Calculated properties

Sc3ZnN (space group Pm-3m, no. 221); r²SCAN; mean Bader charge on scandium atoms: 1.49 e; mean Bader charge on zinc atoms: -2.40 e; mean Bader charge on nitrogen atoms: -2.06 e